Computed values

pyrite-type MgO$_{2}$, Br substitutional on O, 1 in 32 by PBEsol+SOC => calculated energy separation between the highest filled and lowest empty states 1.084 eV
LiSr$_{4}$B$_{3}$N$_{6}$ [#229], neutral N vacancy, 28-atom cell by DD-RSH-CAM => calculated energy separation between the highest filled and lowest empty states 0.000 eV, cell spin magnetic moment 1 μB, max. atomic spin moment m$_{s}$ 0.103 μB
Pb5SnSe6 [P-3m1], neutral Se vacancy (site 2 of 3), 36-atom cell by HSE12s => calculated energy separation between the highest filled and lowest empty states 0.336 eV
In$_{6}$AlSb$_{7}$ [#8], Sn substitutional on In (site 4 of 6), 1 in 18 by LDA => calculated energy separation between the highest filled and lowest empty states 0.000 eV
In$_{6}$P$_{5}$Sb [#156], neutral P vacancy (site 5 of 5), 36-atom cell by HSE06 => calculated energy separation between the highest filled and lowest empty states 0.000 eV
In$_{4}$NAs$_{3}$ [#115], neutral interstitial N, 32-atom cell by HISS (remark: doubtful: the moment doesn't fit the electron count, so bands are partly filled on this k-mesh) => calculated energy separation between the highest filled and lowest empty states 0.000 eV, cell spin magnetic moment 1.25 μB, max. atomic spin moment m$_{s}$ 0.316 μB
stannite-type Cu$_{2}$HgSiTe$_{4}$, Pb substitutional on Hg, 1 in 4 by rMS-RPBEl => calculated energy separation between the highest filled and lowest empty states 0.000 eV
BaH2Cu3V2O10 [C2/m], neutral V-on-Cu antisite (2-fold site), 36-atom cell by HSE06 (remark: not the ground state) => calculated energy separation between the highest filled and lowest empty states 0.000 eV, cell spin magnetic moment 6 μB